Calculated properties

ordered Cs2Te0.5Se0.5S2 (Cm, #8) by r2SCAN -> one-third of the trace of the high-frequency dielectric tensor 4.085, mean long-wavelength refractive index 2.021
SrCa2Ga4 (Immm), +3.6% biaxial strain in the (001) plane by PBEsol (remark: doubtful: the k-mesh, or the interpolation on it, may be too coarse; without LO-TO splitting) -> ω_max(Γ) 205 cm^-1
CGaHf2 (R-3m, #166) by HSE06 -> atomic volume 16.2 Å3/atom
P-3m1 TiTe2(0001) on F-43m BeS(110) by r²SCAN+rVV10 with HSE06 band edges (remark: this method failed a lab check: a barrier's change between two metals on one substrate) -> Schottky barrier Φn 1.81 eV, Schottky barrier Φp 2.27 eV
AgRh2Sn4(10-11) (R-3m, #166), 3.6 Å film by PBEsol+DMFT -> max. long-lived d moment (PM state) 0.056 Bohr magnetons, max. d-shell μ_inst 1.123 Bohr magnetons, ratio of the quasiparticle effective mass to the band mass 1.046
Ba4Ge2MgN6 (Fddd, #70) by HSE06 -> computed direct gap Eg^dir 2.89 eV, computed band gap in the presence of spin-orbit coupling 2.83 eV
HfNiRuZn (Pmmm, #47) by PBEsol+DMFT -> max. long-lived d moment (PM state) 0.000 Bohr magnetons, max. d-shell μ_inst 1.404 Bohr magnetons, ratio of the quasiparticle effective mass to the band mass 1.090
copper indium diselenide (P3m1, #156) by r²SCAN+rVV10 (remark: may be too low, without LO-TO splitting) -> phonon cutoff frequency 251 cm^-1
AsLiSr (Pnma, #62) by r²SCAN + spin-orbit coupling -> intrinsic electrical conductivity divided by the relaxation time at 900 K 0.00078 ×10¹⁸ per Ω m s
Cu2MoCl6 (R-3) by rev-vdW-DF2 -> heat of formation -0.82 eV atom⁻¹
ordered Ba0.5Sr0.5Zn (R3m, #160), neutral vacant Zn site (site 2 of 2), 28-atom cell by optPBE-vdW -> density of states within about 0.4 eV of the Fermi energy 1.005 states/eV per atom
InMg3 (R-3m, #166) by r2SCAN -> 5s orbital population per In atom (occupied states) 1.7, occupied In 5s band center relative to the Fermi level -5.65 eV, 5p orbital population per In atom (occupied states) 3.6, occupied In 5p band center relative to the Fermi level -2.56 eV
PdSe3Sn (C2/m, #12) by r²SCAN+rVV10 -> E above hull 46 meV per atom, atomisation energy per atom 3.58 eV atom⁻¹, crystallographic density Dx 5.80 g/cm³, formation energy per atom including spin-orbit coupling -0.368 eV atom⁻¹
Cu2Mg11O13 (C2/m, #12), at 600 K by r2SCAN -> frequency at 50% cumulative lattice thermal conductivity for 100 nm grains 154 cm^-1, frequency at 90% cumulative lattice thermal conductivity for 100 nm grains 391 cm^-1
AlLa2Pt6 (P-3m1, #164) by r2SCAN -> asymmetry parameter η of the La EFG tensor 0.00, aluminum electric field gradient (Vzz) -2.56 ×10²¹ V/m², asymmetry parameter η of the Al EFG tensor 0.00
Al2TeO6 (P321) by r2SCAN -> heat of formation -2.31 eV atom⁻¹